Ba2MgAu4Sb3 (P-4m2) | r2SCAN+rVV10 | Ba-5d N(EF) per eV per Ba atom: 0.45 | Au-5d N(EF) per eV per Au atom: 0.078 | Sb-5s N(EF) per eV per Sb atom: 0.016 | Sb-5p N(EF) per eV per Sb atom: 0.32
Y3Ni2Ge2 (Immm) | r²SCAN | plasma energy ħω_p: 2.76 eV | √⟨v_F²⟩: 3.01 ×10⁵ m/s | product of electrical resistivity ρ and carrier mean free path λ: 21.0 ×10⁻¹⁶ Ω m² | minimum plasma frequency: 1.92 eV | maximum Drude plasma frequency: 3.54 eV | ρ0λ along the best axis: 13.4 ×10⁻¹⁶ Ω m²
MoGeAs (P3_212) | MACE-MPA-0 (machine-learned potential) | mean atomic volume: 15.5 Å³/atom
Sr2AlIrO6 (Fm-3m) | r²SCAN (remark: metallic, and in good metals electrons carry most of the heat) | bulk/shear modulus ratio: 1.86 | P-wave velocity VP: 6.75 km s⁻¹ | vt: 3.78 km s⁻¹ | average acoustic velocity: 4.21 km s⁻¹ | TD: 556 K | κph,min: 1.6 W/m-K
MnFe4Ga (P3m1) | r²SCAN | bulk modulus B: 141 GPa
Hf4CoPd (P4/mcc) | r²SCAN | unsigned on-site spin magnetic moment (Co, w/ SOC): 0.26 μ_B
YbMnF5 (C2/c) | r2SCAN+U | ΔHf: -3.59 eV per atom
BaNbVO6 (P3) | r²SCAN (remark: signs depend on the cell's orientation) | d11 (SHG): 4.71 pm/V | d22 (SHG): -3.57 pm/V | d33 (SHG): 2.77 pm/V | d31 (SHG): -2.60 pm/V